First-principles data

We ran r2SCAN meta-GGA on Na6MgO4 (space group P6_3mc, No. 186) and found that its E_f is -1.64 eV/atom.